Q: What does r2SCAN+rVV10 give for orthorhombic Ba2InSnTe5 in Cmc21?
A: The EFG Vzz (In) is 6.21 ×10²¹ V/m², the EFG asymmetry parameter η at the In site is 0.55, the magnitude of the In quadrupole coupling constant is 116 MHz, the highest pure quadrupole resonance frequency of indium is 18.8 MHz, the EFG Vzz (Sn) is -6.33 ×10²¹ V/m² and the EFG asymmetry parameter η at the Sn site is 0.15.

Task: estimate the r2SCAN result for tetragonal YTiAsO in P4/nmm.
Answer: EFG Vzz (Y) 6.28 ×10²¹ V/m², EFG asymmetry parameter η at the Y site 0.00, EFG Vzz (Ti) 5.23 ×10²¹ V/m², EFG asymmetry parameter η at the Ti site 0.00, magnitude of the Ti quadrupole coupling constant 31.2 MHz and highest pure quadrupole resonance frequency of titanium 6.69 MHz